RuCuZnGa (Pmmm, orthorhombic) by r2SCAN => interband ε2 (3 eV) 13, interband ε2 (5 eV) 9.1
Ba3Pt4Sb4 (Immm) by r2SCAN+rVV10 => interband ε2 (0.5 eV) 37, interband ε2 (0.75 eV) 27, interband ε2 (1 eV) 25, interband ε2 (1.25 eV) 24, interband ε2 (1.5 eV) 19, interband ε2 (2 eV) 13
La4SBr5 (C2/m) by r2SCAN+rVV10 => interband ε2 (3 eV) 2.8, interband ε2 (5 eV) 1.2
MgWB4 (Immm, orthorhombic) by r2SCAN => interband ε2 (0.5 eV) 59, interband ε2 (0.75 eV) 43, interband ε2 (1 eV) 32, interband ε2 (1.25 eV) 26, interband ε2 (1.5 eV) 21, interband ε2 (2 eV) 9.2
Ti2PS (R3m) by r2SCAN => interband ε2 (0.5 eV) 67, interband ε2 (0.75 eV) 43, interband ε2 (1 eV) 26, interband ε2 (1.25 eV) 23, interband ε2 (1.5 eV) 22, interband ε2 (2 eV) 13
Ba2CuAgN (P21/m, monoclinic) by r2SCAN+rVV10 => interband ε2 (0.5 eV) 17, interband ε2 (0.75 eV) 10, interband ε2 (1 eV) 7.4, interband ε2 (1.25 eV) 8.1, interband ε2 (1.5 eV) 7.1, interband ε2 (2 eV) 12
Mg4CuAg3 (P4/mmm) by r2SCAN => interband ε2 (0.5 eV) 19, interband ε2 (0.75 eV) 22, interband ε2 (1 eV) 8.9, interband ε2 (1.25 eV) 8.7, interband ε2 (1.5 eV) 10, interband ε2 (2 eV) 21
NbAu4Zn3 (P4/mmm, tetragonal) by r2SCAN => interband ε2 (0.5 eV) 102, interband ε2 (0.75 eV) 57, interband ε2 (1 eV) 39, interband ε2 (1.25 eV) 20, interband ε2 (1.5 eV) 13, interband ε2 (2 eV) 13
SrMnNiP2 (I-4m2, tetragonal) by r2SCAN => interband ε2 (3 eV) 7.0, interband ε2 (5 eV) 7.4
Sr2CaPd4Ga3 (P-4m2, tetragonal) by r2SCAN => interband ε2 (3 eV) 8.1, interband ε2 (5 eV) 4.5
AgCu2SbSe4 (I-42m) by r2SCAN => interband ε2 (3 eV) 7.5, interband ε2 (5 eV) 5.9
Ir2Al8Si (C2/m, monoclinic) by r2SCAN => interband ε2 (0.5 eV) 35, interband ε2 (0.75 eV) 25, interband ε2 (1 eV) 17, interband ε2 (1.25 eV) 17, interband ε2 (1.5 eV) 21, interband ε2 (2 eV) 24
Pd4AuHgAs (P4/mmm, tetragonal) by r2SCAN => interband ε2 (0.5 eV) 65, interband ε2 (0.75 eV) 41, interband ε2 (1 eV) 24, interband ε2 (1.25 eV) 30, interband ε2 (1.5 eV) 33, interband ε2 (2 eV) 20
Ca3Ga3Al (C2/m, monoclinic) by r2SCAN => interband ε2 (3 eV) 12, interband ε2 (5 eV) 5.4
Ca3Pd4Ga2 (C2/m) by r2SCAN => interband ε2 (0.5 eV) 64, interband ε2 (0.75 eV) 45, interband ε2 (1 eV) 32, interband ε2 (1.25 eV) 17, interband ε2 (1.5 eV) 11, interband ε2 (2 eV) 7.1
Ba2AgTe4 (P-4m2, tetragonal) by r2SCAN+rVV10 => interband ε2 (3 eV) 3.0, interband ε2 (5 eV) 8.3